Simulation summary

compound; space group; system; theory; result
Pb6SiO8; No. 216; lattice parameters set to Sn6SiO8 values; DFT (r2SCAN); median photon energy hν for optical transitions 5.743 eV
ZnGa2S2TeSe; No. 1; -; SCAN; median photon energy hν for optical transitions 5.414 eV
In3Al2As5; R3m; -; DFT (r2SCAN); median photon energy hν for optical transitions 4.254 eV
Mo3Si4Ge2; No. 5; -; hybrid DFT (HSE06); median photon energy hν for optical transitions 3.491 eV
AlGaSSe2; No. 44; SL with (m, n) = (1, 1); RS-DDH; median photon energy hν for optical transitions 7.255 eV
CsCuC2; No. 123; lattice parameters set to RbCuC2 values; DFT-PBEsol; median photon energy hν for optical transitions 4.238 eV
Ba2Sr2CuAgSb2; No. 115; -; hybrid DFT (HSE06); median photon energy hν for optical transitions 1.183 eV
CuGaBr4; No. 5; -; DFT (r2SCAN); median photon energy hν for optical transitions 7.919 eV
YSeH; P-6m2; -; DFT-PBEsol; median photon energy hν for optical transitions 4.924 eV
RuO4; No. 15; uniaxial strain ε = -0.75% along [100]; rev-vdW-DF2; "median photon energy hν for optical transitions 4.298 eV; total energy per atom referenced to zero strain 0.030 meV/atom; uniaxial stress (+ tensile, − compressive) -0.211 GPa"
chalcopyrite ZnSnP2; I-42d; +1% biaxial strain in the (001) plane; DFT (r2SCAN); "median photon energy hν for optical transitions 4.266 eV; total energy per atom referenced to zero strain 1.537 meV/atom; mean biaxial stress (tension positive) 1.119 GPa"
KCN; Cc; at 0.5 GPa; DFT-PBEsol; median photon energy hν for optical transitions 9.705 eV
Li3N; P6/mmm; -; B1WC; median photon energy hν for optical transitions 4.645 eV